DFT results

compound & symmetry & system & functional & result \\
\hline
calcium bismuth oxide (Ca4Bi2O9) & P-3c1 & holes & r²SCAN with spin–orbit coupling & Seebeck coefficient at 300 K (doping 1e+18 per cm³) 703 μV/K; Seebeck coefficient at 300 K (doping 1e+19 per cm³) 505 μV/K; Seebeck coefficient at 300 K (doping 1e+20 per cm³) 307 μV/K \\
strontium silver palladium fluoride (SrAg2PdF6) & P2_1/c & - & DFT (r2SCAN) & mean electron mass 11.00 m_e \\
RbVO2(SO4) & P2_12_12_1 & - & hybrid DFT (HSE06) & computed least direct gap 3.15 eV; computed band gap with spin-orbit coupling 3.15 eV \\
Cu2ZnSi & R-3m & - & DFT (r2SCAN) & bulk modulus 133 GPa \\
MgIn11 intermetallic & P4/mmm & - & DFT (r2SCAN) & interband ε2 (3 eV) 4.0; interband ε2 (5 eV) 0.89 \\
ordered Mg0.25Cd0.75O & P-43m & H at an interstitial site (H_{i}) & r²SCAN with HSE06 band edges & transition level above valence band (+1/0) 1.80 eV; transition level below conduction band (+1/0) 0.03 eV \\
KHo(CO3)2 & C2/c & - & DFT (r2SCAN) & energy of formation -2.3 eV/atom \\
silver zinc indium telluride (AgZnInTe3) & Cm & substitutional Sr on the Ag site (SrAg), in the growth that favours it most & r²SCAN+rVV10 with HSE06 band edges & formation energy with Fermi level in mid gap 1.74 eV \\
Y3Mn2Ni7 intermetallic & R-3m & - & DFT (r2SCAN) & largest spin moment within a sphere 3.49 μB \\
ordered Hf0.4Zr0.6Se2 & C2/m & sheet, 1 layer & r²SCAN+D3(BJ) & cleavage energy 0.4 J/m2 \\
NiRh4CuIn2 & P4/mmm & - & DFT (r2SCAN) & net moment 0.3 μB/atom \\
ZnNiSnF6 & P312 & - & hybrid DFT (HSE06) & computed least direct gap 4.83 eV; computed band gap with spin-orbit coupling 4.74 eV \\